| compound | space group | functional | remark | result |
|---|---|---|---|---|
| O8 Sc1 Ta2 Y1 | P2 | DFT-LDA | - | unit cell volume (Z = 1) 139.2 Å³ |
| Ca3 K2 P7 Pt9 | P$\bar{6}$ | r²SCAN+rVV10 | - | unit cell volume (Z = 1) 359.3 Å³; volume per atom 17.11 Å³ |
| Al12 Mg16 V1 | R3m | r2SCAN meta-GGA | - | unit cell volume (hexagonal axes, 87 atoms) 1691 Å³; volume per atom 19.44 Å³ |
| Cs2 Pb2 Se4 Sr1 | C2/m | r2SCAN meta-GGA | - | unit cell volume (18 atoms) 668.0 Å³ |
| heazlewoodite (nickel subsulphide) | - | HSE06 hybrid DFT | - | unit cell volume (hexagonal axes, Z = 3) 196.5 Å³ |
| bcc cobalt | - | r2SCAN meta-GGA | - | unit cell volume 21.93 Å³; number of atoms in the cell 2 |
| O8 Sn3 V1 | P2 | PET-OMat-S (machine-learned potential) | - | unit cell volume (Z = 1) 142.0 Å³ |
| Co1 Fe1 Ni4 Pt6 | I4/mmm | EAM (force field) | - | unit cell volume (Z = 2) 304.5 Å³ |
| ilmenite-type magnesium metastannate | - | r2SCAN meta-GGA | - | unit cell volume (hexagonal axes) 338.6 Å³; number of atoms in the cell 30 |
| BaCaRuGaO6 | F-43m | SevenNet-l3i5 (machine-learned potential) | not the ground state | unit cell volume (40 atoms) 504.0 Å³ |
| Ag2 In1 Te3 | Cc | r²SCAN+rVV10 | - | unit cell volume (Z = 4) 775.2 Å³ |
| Ag1 Ta2 Te4 | Pm | r2SCAN meta-GGA | - | unit cell volume 183.9 Å³; number of atoms in the cell 7; volume per atom 26.27 Å³ |